First-principles data

[PET-OMat-S (machine-learned potential)] Zr2SiGe in Pmn21, -1% biaxial strain in the (001) plane: strain energy per atom = 3.102 meV/atom, mean in-plane stress σ∥ (positive = tensile) = -2.746 GPa
[AM05] zinc(II) selenide (ZnSe), -1% biaxial strain in the (001) plane: strain energy per atom = 0.968 meV/atom, mean in-plane stress σ∥ (positive = tensile) = -0.700 GPa
[SevenNet-l3i5+D3(BJ) (machine-learned potential)] HfZr2TiO8 in Pm, +1.5% biaxial strain in the (001) plane: strain energy per atom = 2.553 meV/atom, mean in-plane stress σ∥ (positive = tensile) = 1.359 GPa
[revPBE+D3(BJ)] rutile SnO2 in P42/mnm, +3% biaxial strain in the (001) plane: strain energy per atom = 16.40 meV/atom, mean in-plane stress σ∥ (positive = tensile) = 6.535 GPa
[DFT-PBEsol] Cd3HgS2Se2 in Pmm2, -1.5% biaxial strain in the (100) plane: strain energy per atom = 3.257 meV/atom, mean in-plane stress σ∥ (positive = tensile) = -1.224 GPa
[MACE-MPA-0 (machine-learned potential)] α′-Ag3In in Pm-3m, -1% biaxial strain in the (001) plane: strain energy per atom = 0.693 meV/atom, mean in-plane stress σ∥ (positive = tensile) = -0.605 GPa
[SevenNet-l3i5+D3(BJ) (machine-learned potential)] BaCaTi2O6 in P4/mmm, -0.8% biaxial strain in the (110) plane: strain energy per atom = 1.712 meV/atom, mean in-plane stress σ∥ (positive = tensile) = -2.854 GPa
[PET-MAD-S 1.6 (machine-learned potential)] ZrO2 in Pca21, +3% uniaxial strain along [010]: strain energy per atom = 10.36 meV/atom, σ (uniaxial, tension positive) = 9.784 GPa
[MACE-MPA-0 (machine-learned potential)] B2 YZn in Pm-3m, +3% uniaxial strain along [001], other dimensions held: strain energy per atom = 5.217 meV/atom, σ (uniaxial, tension positive) = 2.340 GPa
[PET-MAD-S 1.6 (machine-learned potential)] indium(III) phosphide (InP), +1.5% biaxial strain in the (001) plane, other dimensions held: strain energy per atom = 4.913 meV/atom, mean in-plane stress σ∥ (positive = tensile) = 1.990 GPa
[PET-MAD-S 1.6 (machine-learned potential)] GeSi3 in P-4m2, +3% shear strain between [110] and [001]: strain energy per atom = 3.551 meV/atom, shearing stress = 1.878 GPa
[DFT-PBEsol] cubic potassium tantalum oxide, -3.6% biaxial strain in the (001) plane, other dimensions held: strain energy per atom = 63.56 meV/atom, mean in-plane stress σ∥ (positive = tensile) = -24.15 GPa
[PET-MAD-S 1.6 (machine-learned potential)] Ga2AlAs3 in I-4m2, +2.25% uniaxial strain along [100]: strain energy per atom = 3.725 meV/atom, σ (uniaxial, tension positive) = 2.305 GPa
[PET-MAD-S 1.6 (machine-learned potential)] D022 NbAl3 in I4/mmm, +1% uniaxial strain along [110]: strain energy per atom = 1.388 meV/atom, σ (uniaxial, tension positive) = 2.735 GPa
[DFT (r2SCAN)] HfSiC2 in P-4m2, +2% biaxial strain in the (001) plane, other dimensions held: strain energy per atom = 12.31 meV/atom, mean in-plane stress σ∥ (positive = tensile) = 7.314 GPa
[DFT (r2SCAN)] In2GaN3 in P-3m1, +3% biaxial strain in the (0001) plane: strain energy per atom = 26.75 meV/atom, mean in-plane stress σ∥ (positive = tensile) = 11.95 GPa